GaPdBa₂ (#160) by r²SCAN+rVV10 -> mean Bader charge (Ba) 0.82 e, mean Bader charge (Pd) -1.17 e, mean Bader charge (Ga) -0.48 e
InZnAg₂Mg (#156) by r2SCAN -> mean Bader charge (Mg) 1.55 e, mean Bader charge (Ag) -0.92 e, mean Bader charge (Zn) 0.03 e, mean Bader charge (In) 0.26 e
ZnCo₅Nb₂B₂ (#127) by r2SCAN -> mean Bader charge (Nb) 1.21 e, mean Bader charge (Co) -0.27 e, mean Bader charge (Zn) 0.07 e, mean Bader charge (B) -0.57 e
Ta₂ZnN₄ (#227) by r2SCAN -> mean Bader charge (Zn) 1.23 e, mean Bader charge (Ta) 2.64 e, mean Bader charge (N) -1.63 e
Zn₃V₄Sc₂C₃ (#15) by r2SCAN -> mean Bader charge (Sc) 1.62 e, mean Bader charge (V) 1.17 e, mean Bader charge (Zn) -0.78 e, mean Bader charge (C) -1.86 e
RhCa₃C₄ (#12) by r2SCAN -> mean Bader charge (Ca) 1.43 e, mean Bader charge (Rh) -0.67 e, mean Bader charge (C) -0.90 e
Ag₇Se (#225) by r2SCAN -> mean Bader charge (Ag) 0.06 e, mean Bader charge (Se) -0.42 e
SnPd₆B₂ (#12) by r2SCAN -> mean Bader charge (Pd) -0.20 e, mean Bader charge (Sn) 0.67 e, mean Bader charge (B) 0.27 e
Ca2MnPd4Ge3 (P-4m2) by r2SCAN -> mean Bader charge (Ca) 1.44 e, mean Bader charge (Mn) 0.72 e, mean Bader charge (Pd) -0.82 e, mean Bader charge (Ge) -0.10 e
MnMg₁₅ (#187) by r2SCAN -> mean Bader charge (Mn) -4.50 e
KSb₂Cl₇ (#2) by r²SCAN+rVV10 -> mean Bader charge (K) 0.89 e, mean Bader charge (Sb) 1.70 e, mean Bader charge (Cl) -0.61 e
RuZr₅ (#123) by r2SCAN -> mean Bader charge (Zr) 0.35 e, mean Bader charge (Ru) -1.75 e
BiY₃O₆ (#148) by r2SCAN -> mean Bader charge (Y) 2.22 e, mean Bader charge (Bi) 1.87 e, mean Bader charge (O) -1.42 e
MoFeLiO₄Cl (#11) by r²SCAN+U -> mean Bader charge (Li) 0.91 e, mean Bader charge (Fe) 1.51 e, mean Bader charge (Mo) 2.79 e, mean Bader charge (O) -1.11 e, mean Bader charge (Cl) -0.78 e
barium tetrafluorostannate (BaSnF₄) (#166) by r2SCAN -> mean Bader charge (Ba) 1.72 e, mean Bader charge (Sn) 1.66 e, mean Bader charge (F) -0.84 e
Sr3Al2As4 (Pnnm) by r²SCAN+rVV10 -> mean Bader charge (Sr) 1.43 e, mean Bader charge (Al) 1.96 e, mean Bader charge (As) -2.05 e